Computed values

r2SCAN+rVV10 gives NiHfS3 in R-3m a net magnetic moment per formula unit of 0.00 μB. DFT-PBEsol gives L10 NiPd a net magnetic moment per formula unit of 1.02 μB. r2SCAN+rVV10 gives Sr2CaCoS6 in P21/c (remark: another spin order may be lower) a net magnetic moment per formula unit of 1.00 μB. DFT-r2SCAN predicts that Mg3CrPt12 in P4/mmm has a net magnetic moment per formula unit of 0.00 μB. r2SCAN+rVV10 gives KBaPdTaO6 in Pnnm a net magnetic moment per formula unit of 0.00 μB. r2SCAN+U predicts that NaCeCu2F8 in I422 has a net magnetic moment per formula unit of 0.00 μB. DFT-r2SCAN gives ScMoN2 in P63/mmc a net magnetic moment per formula unit of 0.00 μB. DFT-r2SCAN predicts that Mn2BiSb in Pmmn has a net magnetic moment per formula unit of 7.69 μB. DFT-r2SCAN predicts that NaCl-type indium(II) telluride has a net magnetic moment per formula unit of 0.00 μB. rev-vdW-DF2 gives HgTe (mercury(II) telluride) in Pnma a net magnetic moment per formula unit of 0.00 μB. DFT-r2SCAN gives MgMnRuGa in F-43m a net magnetic moment per formula unit of 0.00 μB. DFT-r2SCAN gives AcBi2O4Br in P4/mmm a net magnetic moment per formula unit of 0.00 μB. r2SCAN+U gives ZrVF6 in P4/mmm a net magnetic moment per formula unit of 0.00 μB. DFT-r2SCAN predicts that YSn2 in Cmcm has a net magnetic moment per formula unit of 0.00 μB. PBE+U predicts that FeB2O4 in C2/c has a net magnetic moment per formula unit of 0.00 μB. DFT-PBE gives Ta3Fe2IrC in Fd-3m a net magnetic moment per formula unit of 0.00 μB. DFT-r2SCAN gives NaSmO2 in I41/amd (remark: 4f moments left out) a net magnetic moment per formula unit of 0.00 μB. DFT-r2SCAN gives La3Bi2Ga3O12 in P1 a net magnetic moment per formula unit of 0.00 μB. WC predicts that CrAu3 in Pm-3m has a net magnetic moment per formula unit of 4.52 μB. DFT-PBE predicts that Fe2NF in R-3m (remark: another spin order may be lower) has a net magnetic moment per formula unit of 3.15 μB. r2SCAN+U gives AlVSiBO6 in P21/c a net magnetic moment per formula unit of 0.00 μB. r2SCAN+rVV10 gives KSi2O4Br in C2/m a net magnetic moment per formula unit of 0.00 μB. r2SCAN+rVV10 gives wolframite-type gallium orthoniobate a net magnetic moment per formula unit of 0.00 μB. DFT-HSE06 gives CaPt3O6 in Cmmm a net magnetic moment per formula unit of 0.00 μB.